{"formula": "BiRhMg", "sg": "F-43m, cubic", "xc": "r2SCAN", "states at Fermi level with spin-orbit coupling [per eV per atom]": 0.62}
{"formula": "AuPd5Y2", "sg": "I4/mmm, tetragonal", "xc": "r2SCAN", "states at Fermi level with spin-orbit coupling [per eV per atom]": 0.18}
{"formula": "SnZnSc4O", "sg": "Cmcm, orthorhombic", "xc": "r2SCAN", "states at Fermi level with spin-orbit coupling [per eV per atom]": 0.32}
{"formula": "Au3Cs4", "sg": "I-43d, cubic", "xc": "r2SCAN", "states at Fermi level with spin-orbit coupling [per eV per atom]": 1.07}
{"formula": "SnNi2La2", "sg": "C2/c, monoclinic", "xc": "r2SCAN", "states at Fermi level with spin-orbit coupling [per eV per atom]": 0.60}
{"formula": "Ga3RhNi2Hf3", "sg": "P-62m, hexagonal", "xc": "r2SCAN", "states at Fermi level with spin-orbit coupling [per eV per atom]": 0.40}
{"formula": "SnPd2Tb2", "sg": "P4/mbm, tetragonal", "xc": "r2SCAN", "states at Fermi level with spin-orbit coupling [per eV per atom]": 0.51}
{"formula": "TaGeSi", "sg": "P3_212, trigonal", "xc": "r2SCAN", "states at Fermi level with spin-orbit coupling [per eV per atom]": 0.38}
{"formula": "Zn2TaTi", "sg": "P4/mmm, tetragonal", "xc": "r2SCAN", "states at Fermi level with spin-orbit coupling [per eV per atom]": 0.42, "cohesive energy with spin-orbit coupling [eV/atom]": 3.93}
{"formula": "InAu2Sr8", "sg": "C2/m, monoclinic", "xc": "r2SCAN", "states at Fermi level with spin-orbit coupling [per eV per atom]": 0.72}
{"formula": "BaSbI", "sg": "Cmcm, orthorhombic", "xc": "r2SCAN+rVV10", "states at Fermi level with spin-orbit coupling [per eV per atom]": 0.14}
{"formula": "W2RuIr", "sg": "Pmma", "xc": "r2SCAN", "states at Fermi level with spin-orbit coupling [per eV per atom]": 0.72, "cohesive energy with spin-orbit coupling [eV/atom]": 7.03}
{"formula": "Hf6O", "sg": "P-31m, trigonal", "xc": "r2SCAN", "states at Fermi level with spin-orbit coupling [per eV per atom]": 0.45, "cohesive energy with spin-orbit coupling [eV/atom]": 6.42}
{"formula": "HfAuBa2Se5", "sg": "Cmc2_1, orthorhombic", "xc": "r2SCAN+rVV10", "states at Fermi level with spin-orbit coupling [per eV per atom]": 0.18}
{"formula": "SnZrCuS4", "sg": "Imma, orthorhombic", "xc": "r2SCAN", "states at Fermi level with spin-orbit coupling [per eV per atom]": 0.30}
{"formula": "NbHf3Sc2N6", "sg": "C2/m, monoclinic", "xc": "r2SCAN", "states at Fermi level with spin-orbit coupling [per eV per atom]": 0.24, "cohesive energy with spin-orbit coupling [eV/atom]": 7.03}